Calculated properties

| Formula | Symmetry | Method | Result |
|---|---|---|---|
| MgRh3B | Pm-3m | vdW-DF3-opt1 | unit cell volume (Z = 1) 67.33 Å³ |
| Mg4SnSiO8 | F-43m | SevenNet-l3i5 (machine-learned potential) | unit cell volume (56 atoms) 601.4 Å³ |
| trigonal Cs3LiHg2Cl9 | P-3m1, #164 | r2SCAN+rVV10 | conventional cell volume (15 atoms) 414.4 Å³ |
| rhombohedral strontium subnitride (Sr2N) | R-3m, #166 | rev-vdW-DF2 | cell volume V (hexagonal axes) 259.8 Å³; number of formula units Z 3 |
| monoclinic Ni9Zn3O16 | C2, #5 | PBE+U | unit-cell volume (Z = 2) 570.6 Å³ |
| orthorhombic MnFe8Pd2Ni | Pmm2, #25 | MACE-MPA-0 (machine-learned potential) | unit cell volume (12 atoms) 148.6 Å³ |
| cubic In4Sb3P | P-43m, #215 | DFT-r2SCAN | unit-cell volume 261.2 Å³; number of atoms in the cell 8 |
| orthorhombic Ag2HgGeS2Te2 | Fmm2, #42 | DFT-PBEsol | unit-cell volume (Z = 4) 854.1 Å³ |
| orthorhombic Cu2ZnZrSe4 | Ama2, #40 | PET-OMat-S (machine-learned potential) | unit-cell volume (32 atoms) 697.7 Å³ |
| rock-salt cadmium oxide | - | rVV10 | volume of the conventional unit cell 109.3 Å³; number of atoms in the cell 8 |
| PdIr3GeSi3 | Pm | DFT-r2SCAN | cell volume V (8 atoms) 117.6 Å³ |
| PbTh2N2 | I4/mmm | DFT-r2SCAN | unit cell volume (10 atoms) 240.7 Å³; volume per atom 24.07 Å³ |
| orthorhombic PbPd2O3 | Cmmm, #65 | DFT-PBEsol | unit cell volume 174.7 Å³; number of formula units Z 2 |
| zinc-blende CdTe | F-43m | DFT-PBE | unit cell volume 291.9 Å³; number of atoms in the cell 8 |
| orthorhombic Ca4SSe3 | Cmmm, #65 | DFT (LDA) | conventional cell volume 379.5 Å³; number of atoms in the cell 16; volume per atom 23.72 Å³ |
| triclinic C14H10In2Cl4O4 | P-1, #2 | vdW-DF3-opt2 | unit cell volume 433.4 Å³; number of atoms in the cell 34 |